rhombohedral indium tin selenide (InSnSe2) [R-3m] by r²SCAN+rVV10 → electrons per atom (filled shells, Se 4p) 4.5, band centre from the Fermi level (filled shells, Se 4p) -3.67 eV
hexagonal AsC2GeMo4 [P-6m2], in the Cr4GeC2As lattice by PBEsol+DMFT → largest lasting moment of a d shell in the paramagnet 0.102 μB, largest instantaneous moment of a d shell 1.731 μB, mass enhancement of the quasiparticles 1.097